Computed values

rock-salt ZrN in Fm-3m by PBEsol → unit-cell volume 94.35 Å³, number of atoms in the cell 8, volume per atom 11.79 Å³
vanadium monoboride (VB) in #225 by LDA → conventional cell volume (8 atoms) 74.66 Å³
ZrTiV₂Pd₁₂ in #139 by PBEsol → volume of the unit cell 467.7 Å³, number of formula units Z 2
AuCuSnBi in #156 by PET-OMat-S (machine-learned potential) → unit-cell volume 91.71 Å³, number of atoms in the cell 4, volume per atom 22.93 Å³
MoAl₁₂ in #204 by r²SCAN → conventional cell volume 428.0 Å³, number of atoms in the cell 26
Fe2O3 in C2/m by r²SCAN+U → unit-cell volume (Z = 4) 221.8 Å³, volume per atom 11.09 Å³
YPt₂Pb in #194 by r²SCAN → cell volume V (Z = 2) 168.4 Å³
Au₃Al in #71 by OFR2 → conventional cell volume (Z = 2) 132.5 Å³
RbBa₂P₅O₁₅ in #7 by rev-vdW-DF2 → unit cell volume (Z = 2) 693.7 Å³
PbGe₇ in #156 by PBE → conventional cell volume 208.4 Å³, number of atoms in the cell 8
Li₂CdSnS₄ in #31 by SevenNet-0 (machine-learned potential) → conventional cell volume 375.4 Å³, number of atoms in the cell 16
PtPd₂Cu in #63 by r²SCAN → volume of the conventional unit cell 228.2 Å³, number of formula units Z 4, volume per atom 14.26 Å³
rubidium ferrate(VI) (Rb₂FeO₄) in #62 by r²SCAN+U → volume of the unit cell 510.4 Å³, number of atoms in the cell 28
zinc tellurite (ZnTeO₃) in #62 by r²SCAN → unit cell volume (20 atoms) 244.8 Å³, volume per atom 12.24 Å³
KMoF4 in P21/c by r²SCAN → conventional cell volume 755.5 Å³, number of formula units Z 8
Y₅Sn₃P in #193 by r²SCAN → unit cell volume (18 atoms) 482.4 Å³, volume per atom 26.80 Å³
BaSr₂Sc₆Zr₆Sb₆S₃ in #59 by r²SCAN → cell volume 1182 Å³, number of formula units Z 2
Pt₄Ni₄Pd₃Si₅ in #6 by PBEsol → unit cell volume 216.6 Å³, number of formula units Z 1
YGaO₃ in #140 by LDA → conventional cell volume (20 atoms) 214.7 Å³
BiGeTe3 in R-3 by r²SCAN+D4 → unit-cell volume (hexagonal axes, 30 atoms) 1033 Å³, volume per atom 34.42 Å³
K4Hf3Se14 in C2/c by r²SCAN+rVV10 → unit cell volume (Z = 4) 2486 Å³
Ba3CaU2O9 in P-3m1 by r²SCAN+U → unit cell volume (15 atoms) 252.4 Å³
Ba2InSe4 in P-1 by r²SCAN+rVV10 → unit cell volume 884.0 Å³, number of atoms in the cell 28, volume per atom 31.57 Å³
ZrTaTi₂Si₄ in #47 by PBEsol → volume of the unit cell (8 atoms) 122.8 Å³, volume per atom 15.35 Å³